Calculated properties

HISS run on AlC2Hf (P4/mmm), +2.4% uniaxial strain parallel to [001] finished: density of states within about 0.2 eV of the Fermi level = 0.497 states/eV per atom, mean Fermi velocity = 4.887 10⁵ m/s, energy relative to the unstrained cell = 6.597 meV/atom, uniaxial stress, positive in tension = 7.052 GPa
r²SCAN run on MgS2Zn (Cm) finished: electronic permittivity = 4.52, ionic permittivity = 2.94, refractive index = 2.13, birefringence = 0.042, reflectance below the gap = 0.130, electronic polarisability = 10.9 Å³ per formula unit
r²SCAN shifted to the HSE06 gap run on PbCuAsO4 (P-1) finished: onset of direct absorption at 1 per μm = 3.47 eV, theoretical onset above band gap = 0.18 eV, onset of direct absorption at 10 per μm = 4.24 eV, direct absorption at 589 nm = 0.00 per μm, efficiency of an ideal solar cell 0.5 μm thick by direct absorption = 1.3 %
r²SCAN run on B4Ir3Mg2Rh3 (Pm) finished: elastic constant (C44) = 124 GPa, elastic constant (C55) = 94.8 GPa, elastic constant (C66) = 101 GPa, elastic constant (C15) = -1.6 GPa, elastic constant (C25) = 0.2 GPa, elastic constant (C35) = -1.3 GPa
r²SCAN run on LiLaZn2Ge2 (P-3m1) finished: states at the Fermi level = 0.10 per eV per atom
r²SCAN+rVV10 run on AsSSn4Te2 (P2/m) finished: states at Fermi level with spin-orbit coupling = 0.34 per eV per atom
HSE run on As2BaSb (C2/m), P = 1 GPa finished: theoretical band gap = 0.00 eV
GGA-PBEsol run on ordered AgTe0.25S1.75 (P1), biaxially strained by +3.6% in the (001) plane, cell otherwise fixed finished: lowest optical phonon at the zone centre (negative if imaginary) = 21.82 cm⁻¹
r²SCAN run on C14 Laves phase Co2Nb finished: vibrational free energy (50 K) = 32 meV/atom, vibrational free energy (100 K) = 29 meV/atom, vibrational free energy (200 K) = 12 meV/atom, vibrational free energy (298 K) = -16 meV/atom, vibrational free energy (600 K) = -144 meV/atom, vibrational free energy (1000 K) = -373 meV/atom
r²SCAN run on Ni9Sb2Sn (P4/mmm) finished: states at the Fermi level per eV per atom of its element (Ni 3d) = 0.68, states at the Fermi level per eV per atom of its element (Sn 5s) = 0.012, states at the Fermi level per eV per atom of its element (Sn 5p) = 0.28, states at the Fermi level per eV per atom of its element (Sb 5s) = 0.015, states at the Fermi level per eV per atom of its element (Sb 5p) = 0.49
HSE run on BaYCoMnO5 (P4mm) finished: sizes of the largest moments within atomic spheres (Mn) = 3.48 μB, sizes of the largest moments within atomic spheres (Co) = 2.41 μB
r²SCAN run on Mn5B6 (Cmmm) finished: bulk modulus = 242 GPa
LDA (VWN) run on CoCu3Pt2 (Pmmm) finished: net moment = 0.39 μB/atom
r²SCAN run on La3N3Ni2Si2 (I4/mmm) finished: mean Bader basin volume (La) = 19.8 Å³, mean Bader basin volume (Ni) = 14.2 Å³, mean Bader basin volume (Si) = 11.4 Å³, mean Bader basin volume (N) = 16.2 Å³
r²SCAN+SOC run on Cu2Ga2S3Te (C2), holes (remark: The undoped crystal's own electrons and holes change the coefficient by 10 μV/K or more up to 10¹⁸ per cm³ at 900 K, and the second set's often at heavier doping and lower temperature too. Those values hang on the gap, and on giving electrons and holes the same relaxation time. r2SCAN usually makes a gap too narrow. HSE06 gives these bands a gap of 1.74 eV) finished: highest power factor over relaxation time (300 K) = 15 ×10¹⁰ W/(m K² s), highest power factor over relaxation time (600 K) = 42 ×10¹⁰ W/(m K² s), highest power factor over relaxation time (900 K) = 60 ×10¹⁰ W/(m K² s)
r²SCAN+rVV10 run on Ba2S4Zr (P21/m) finished: energy above hull = 100 meV/atom, cohesive energy = 5.40 eV/atom, density = 3.91 g/cm³